Calculated properties

Y6Al2O [Fm-3m] by PBEsol => bulk modulus K 68 GPa
Pt-Au-Ga compound PtAu$_{2}$Ga$_{6}$ [Immm] by r2SCAN => bulk modulus K 90 GPa
Cs$_{2}$GeSi [C2/c] by r2SCAN+rVV10 => bulk modulus K 16 GPa
hafnium niobium copper silicide (HfNbCuSi$_{2}$) [C2/m] by r2SCAN => bulk modulus K 180 GPa
beta-C$_{2}$NiO$_{4}$ by r2SCAN+U => bulk modulus K 69 GPa
KSbSe$_{2}$ [C2/c] by r2SCAN => bulk modulus K 16 GPa
Hf-Co-Cu-Al compound Hf$_{3}$CoCu$_{2}$Al$_{3}$ [P-62m] by r2SCAN => bulk modulus K 148 GPa
CdPb$_{4}$Se$_{2}$Te$_{3}$ [R3m] by MACE-MPA-0 (machine-learned potential) => bulk modulus K 41 GPa